AlSb (Pm-3n), carriers: holes, per-atom: 0.05 by r²SCAN (remark: the doped crystal may be unstable) -> superconducting temperature with 0.05 holes per atom in r2SCAN 3.9 K, superconducting temperature by anisotropic theory with 0.05 holes per atom in r2SCAN 4.5 K, electron-phonon coupling λ with 0.05 holes per atom in r2SCAN 0.69, logarithmic mean energy of the phonons that couple with 0.05 holes per atom in r2SCAN 11.9 meV